r²SCAN gives ζ-diiron carbide a volume of the unit cell of 113.8 Å³ and a number of atoms in the cell of 12.

PBE+D3(BJ) predicts that rock salt sodium fluoride has a cell volume V (Z = 4) of 100.2 Å³.

PBEsol predicts that In5AlAs6 (space group P-4m2) has a volume of the unit cell of 326.7 Å³ and a number of atoms in the cell of 12.

r²SCAN gives NbAgS₂ (space group R3m) a unit cell volume (hexagonal axes) of 219.5 Å³ and a number of atoms in the cell of 12.

PET-OMat-S (machine-learned potential) predicts that HgMg4Te5 (space group I-4) has a volume of the conventional unit cell of 700.1 Å³, a number of formula units Z of 2 and a volume per atom of 35.01 Å³.

PBEsol gives ordered K₀.₅Na₀.₅ (space group Pm-3m) a unit-cell volume of 103.8 Å³ and a number of atoms in the cell of 2.

r²SCAN+rVV10 gives WTa₃Tl₄O₁₂ (space group R-3m) a conventional cell volume (hexagonal axes) of 894.6 Å³ and a number of formula units Z of 3.

r²SCAN predicts that chromium(II,III) fluoride (Cr₂F₅) (space group P-1) has a unit cell volume of 194.5 Å³ and a number of atoms in the cell of 14.

PBE predicts that MnSrSi₂ (space group I4/mmm) has a unit cell volume (Z = 4) of 341.6 Å³.

rVV10 gives Rh₃CoSe₈ (space group R-3m) a unit cell volume (hexagonal axes, 36 atoms) of 761.4 Å³.

LAK gives lanthanum oxide (La₂O₃) (space group Pbcn) a unit cell volume (Z = 4) of 354.7 Å³ and a volume per atom of 17.74 Å³.

PBEsol predicts that Zn₂SSe (space group P3m1) has a conventional cell volume of 166.2 Å³, a number of formula units Z of 2 and a volume per atom of 20.77 Å³.